Compound, Method, Remark, Result
tetragonal TaRu(101) on an inverse perovskite Ti₃InN(100) substrate, r2SCAN+rVV10, -, work of separation 4.13 J/m2; shortest interfacial contact distance 2.13 Å; contact potential difference V_CPD 1.08 eV
trigonal BaMg₂P₂(0001) on a hexagonal WS₂(0001) substrate, r2SCAN+rVV10, -, work of separation 0.43 J/m2; shortest interfacial contact distance 2.82 Å; interface dipole potential step ΔV -0.47 eV
tetragonal CoPt(101) on a body-centered cubic Mo(110) substrate, r2SCAN+rVV10, -, work of separation 4.82 J/m2; shortest interfacial contact distance 2.42 Å; contact potential difference V_CPD 0.55 eV
"tetragonal Si₃Ge(110) [diamond structure (100)] on a tetragonal ZnSiAs₂(100) substrate, lattice match 2", r2SCAN+rVV10, -, work of separation 2.87 J/m2; shortest interfacial contact distance 2.32 Å
hexagonal Hf₂S(101̄0) on an orthorhombic Te₂SO₇(010) substrate, r2SCAN+rVV10, this method failed a lab check: work of separation, work of separation 0.864 J/m2
cubic Tl₂PtCl₆(110) on a calcium ferrite-type SrIn₂O₄(001) substrate, r2SCAN+rVV10, -, work of separation 0.72 J/m2; shortest interfacial contact distance 2.67 Å; interface dipole potential step ΔV 0.46 eV
cubic SrZrO₃(100) on a trigonal TiS₂(0001) substrate, r2SCAN+rVV10, -, work of separation 0.549 J/m2; shortest interfacial contact distance 2.88 Å; interface dipole potential step ΔV -0.679 eV
tetragonal Ta₂Si(101) on a monoclinic LuNbO₄(010) substrate, r2SCAN+rVV10, this method failed a lab check: work of separation, work of separation 1.45 J/m2
I4/mcm W2B(001) on Pnma SrSnO3(010), r2SCAN+rVV10, this method failed a lab check: work of separation, work of separation 3.68 J/m2
tetragonal HfH₂(101) on a hexagonal NdGa₂(101̄1) substrate, r2SCAN+rVV10, -, work of separation 1.99 J/m2; shortest interfacial contact distance 2.34 Å; contact potential difference V_CPD -0.22 eV
"half-Heusler YPtSb(110) on a NaCl-type LiI(110) substrate, lattice match 2", r2SCAN+rVV10, -, work of separation 0.657 J/m2; shortest interfacial contact distance 2.63 Å; interface dipole potential step ΔV 0.0959 eV
tetragonal Nb₄O₅(100) on an orthorhombic perovskite BaTiO₃(010) substrate, r2SCAN+rVV10, this method failed a lab check: work of separation, work of separation 2.31 J/m2
Pnma NdBO3(101) on P-421m AgYTe2(001), r2SCAN+rVV10, -, work of separation 1.06 J/m2; shortest interfacial contact distance 2.20 Å; interface dipole potential step ΔV -1.74 eV
hexagonal WN(0001) on an orthorhombic SrV₂O₆(001) substrate, r2SCAN+rVV10, this method failed a lab check: work of separation, work of separation 2.36 J/m2
monoclinic HfZrO₄(001) [ferroelectric hafnia (100)] on a polar orthorhombic ZrO₂(100) substrate, r2SCAN+rVV10, -, work of separation 3.72 J/m2; shortest interfacial contact distance 2.14 Å; interface dipole potential step ΔV 0.16 eV
P63mc InN(11-20) on F-43m BP(111)B, r2SCAN+rVV10, -, work of separation 2.14 J/m2; shortest interfacial contact distance 1.29 Å; interface dipole potential step ΔV -0.295 eV